First-principles data

| compound | symmetry | method | result |
|---|---|---|---|
| triclinic Lu<sub>2</sub>Zr<sub>3</sub>O<sub>9</sub> | P1, #1 | DFT (r2SCAN) | conventional cell volume (28 atoms) 341.9 Å³ |
| diamond-cubic Ge | Fd-3m | DFT (PBE) | unit cell volume (8 atoms) 193.4 Å³ |
| cubic ordered HgSe<sub>0.75</sub>S<sub>0.25</sub> | P-43m, #215 | DFT (PBEsol) | cell volume (8 atoms) 224.9 Å³ |
| Nowotny–Juza LiMgAs | - | SCAN | unit cell volume 232.6 Å³; number of atoms in the cell 12; volume per atom 19.39 Å³ |
| tetragonal Mn<sub>2</sub>IrO<sub>6</sub> | P4<sub>2</sub>/mnm, #136 | r2SCAN+U | unit cell volume (18 atoms) 179.5 Å³ |
| tetragonal InTe | I4/mcm, #140 | DFT (r2SCAN) | unit cell volume (16 atoms) 533.1 Å³ |
| Ti3Ta2Co2 | C2/m | DFT (r2SCAN) | cell volume 214.6 Å³; number of formula units Z 2 |
| rhombohedral CuGeAsS | R3m, #160 | DFT (PBEsol) | unit-cell volume (hexagonal axes) 237.2 Å³; number of atoms in the cell 12 |
| rhombohedral Li<sub>2</sub>TeI<sub>6</sub> | R-3, #148 | r2SCAN+D4 | cell volume V (hexagonal axes, 27 atoms) 960.4 Å³ |
| tetragonal V<sub>2</sub>NbGe<sub>2</sub> | P4/mbm, #127 | r2SCAN+SOC | volume of the conventional unit cell (Z = 2) 148.8 Å³ |
| monoclinic CsK(SH)<sub>2</sub> | Pm, #6 | r2SCAN+rVV10 | cell volume V (6 atoms) 160.3 Å³; volume per atom 26.71 Å³ |
| tetragonal Sc<sub>3</sub>Ag<sub>2</sub>In | P4/mmm, #123 | r2SCAN-L | cell volume V 125.1 Å³; number of atoms in the cell 6 |